When La2Al3GeH2 (space group No. 1) is calculated with r2SCAN, the conventional cell volume is 147.1 Å³ and the number of formula units Z is 1.

We ran r2SCAN on Au2HgSiS2Se2 (space group No. 42) and found that its conventional cell volume is 762.2 Å³, its number of formula units Z is 4 and its volume per atom is 23.82 Å³.

When L12 LaPd3 (space group Pm-3m) is calculated with PBEsol, the conventional cell volume is 71.76 Å³, the number of formula units Z is 1 and the volume per atom is 17.94 Å³.

When Cu5InTe (space group No. 123) is calculated with r²SCAN+rVV10, the conventional cell volume (7 atoms) is 109.3 Å³.

When Ru6MoSi6 (space group No. 191) is calculated with PBEsol, the conventional cell volume is 180.5 Å³ and the number of atoms in the cell is 13.

We ran r²SCAN+U on MnTi4SnO12 (space group No. 65) and found that its conventional cell volume (Z = 2) is 379.4 Å³ and its volume per atom is 10.54 Å³.

When Fe2P-type Pd2Ge is calculated with vdW-DF-cx, the conventional cell volume (Z = 3) is 135.2 Å³ and the volume per atom is 15.02 Å³.

When ordered YIn1.5Al1.5 (space group No. 47) is calculated with LDA, the conventional cell volume is 164.7 Å³ and the number of atoms in the cell is 8.

When Mg2Mo3O8 (space group P63mc) is calculated with HSE06, the conventional cell volume (Z = 2) is 282.4 Å³.

When AlTi2AsO8 (space group No. 122) is calculated with HSE06, the conventional cell volume (48 atoms) is 510.2 Å³.

We ran r²SCAN+rVV10 on RbUTiTe5 (space group Pmma) and found that its conventional cell volume is 523.8 Å³ and its number of formula units Z is 2.

We ran r2SCAN on Ti2PtZn2 (space group No. 139) and found that its conventional cell volume is 151.1 Å³ and its number of formula units Z is 2.

We ran r2SCAN on Ca2In4Sn3 (space group C2/m) and found that its conventional cell volume (18 atoms) is 484.7 Å³.

We ran r2SCAN on TaMo4CN4 (space group P3m1) and found that its conventional cell volume is 102.7 Å³ and its number of formula units Z is 1.

We ran LDA on wurtzite InN and found that its conventional cell volume (Z = 2) is 59.86 Å³.

We ran r2SCAN on HfTi5Fe4Cu2 (space group No. 139) and found that its conventional cell volume is 327.9 Å³, its number of formula units Z is 2 and its volume per atom is 13.66 Å³.

We ran r2SCAN on LiAgI2 (space group No. 129) and found that its conventional cell volume (8 atoms) is 226.0 Å³.

When Hf2TaC3 (space group No. 139) is calculated with r2SCAN, the conventional cell volume is 143.6 Å³ and the number of formula units Z is 2.

When Fe2CoGa (space group No. 216) is calculated with r2SCAN, the conventional cell volume is 187.7 Å³ and the number of atoms in the cell is 16.

When Co2FeAl (space group Fm-3m) is calculated with EAM (force field), the conventional cell volume (16 atoms) is 194.5 Å³.

We ran r²SCAN+rVV10 on C14H6BiClN2O4 (space group No. 2) and found that its conventional cell volume (56 atoms) is 621.6 Å³.

We ran r²SCAN+rVV10 on ScOCl (space group No. 166) and found that its conventional cell volume (hexagonal axes, Z = 6) is 292.3 Å³.

We ran PBEsol on CoIr3Ge2 (space group P-6m2) and found that its conventional cell volume is 81.32 Å³ and its number of formula units Z is 1.

When TiO (space group No. 189) is calculated with LAK, the conventional cell volume is 63.85 Å³ and the number of atoms in the cell is 6.